Calculated properties

## CaZn$_{2}$WN$_{4}$ in #31
DFT (r2SCAN) results
B$_{0}$: 131 GPa

## SrCaNi in #11
r2SCAN+rVV10 results
density ρ: 3.10 g/cc

## Ni$_{3}$IrGa$_{4}$ in #139
DFT (r2SCAN) results
reflectivity (450 nm): 44 %
reflectivity (550 nm): 46 %
reflectivity (633 nm): 47 %
reflectivity (650 nm): 48 %

## babingtonite (Ca$_{2}$Fe$_{2}$Si$_{5}$O$_{14}$(OH))
r2SCAN+U results
elastic stiffness constant C$_{11}$: 177 GPa
elastic stiffness constant C$_{12}$: 59.2 GPa
elastic stiffness constant C$_{13}$: 51.8 GPa
elastic stiffness constant C$_{22}$: 166 GPa
elastic stiffness constant C$_{23}$: 70.5 GPa
elastic stiffness constant C$_{33}$: 233 GPa

## rock-salt lanthanum arsenide
r2SCAN+rVV10 results
remark: without LO-TO splitting
highest Γ-point phonon frequency: 125 cm-1

## half-Heusler TiNiSi, temperature: 300, bands: hse06, carriers: holes, doping: 19
r2SCAN's bands fitted to HSE06's (with spin-orbit coupling) results
HSE06+SOC band gap of the bands used: 1.03 eV

## alpha-SnO in P4/nmm
DFT (LDA) results
ΔH$_{f}$: -1.51 eV atom⁻¹
experiment: formation enthalpy -68.4 kcal/mol (single crystal, 298 K)

## YZrTe$_{3}$ in #12
r2SCAN+rVV10 results
mean interband ε″ (800–2500 nm): 5.0

## La$_{4}$Pt$_{2}$Au$_{5}$ in #10
DFT (r2SCAN) results
calculated band gap with SOC: 0.00 eV

## CsNaPdBi$_{2}$ in #63
r2SCAN shifted to the HSE06 gap + SOC results
refractive index in the long-wavelength limit: 3.87
ε$_{inf}$: 14.9
589 nm refractive index: 2.77
static electronic birefringence: 0.270
Δn(589 nm): 0.762
direct absorption onset at α = 1 μm⁻¹: 0.88 eV

## CuP$_{3}$O$_{9}$ in #19
DFT (r2SCAN) results
ΔE$_{hull}$: 27 meV per atom
crystal binding energy relative to isolated atoms: 4.96 eV atom⁻¹
density ρ: 3.43 g/cc

## Ta$_{6}$VPt in #200, (100) slab, Ta-terminated, with Ta$_{2}$V beneath
DFT (r2SCAN) results
vacuum work function: 3.93 eV